Computed values

## Pb2LiRbCl6 in R3
r²SCAN+rVV10 results
basal-plane hole effective mass: 0.89 m0
m*h,∥c: 0.84 m0

## RbVO3 in Pbcm
r²SCAN results
mh* (∥ a): 2.6 m0
m*h,∥c: 15 m0
effective mass of holes in the b direction: 22 m0